Simulation summary

formula	space group	system	functional	E_form(H⁺) at the H donor level [eV]
Ga₅NaO₈	P4₃32	Hᵢ	derived from HSE06, and from the study of a defect (r2SCAN, against HSE06's band edges)	2.31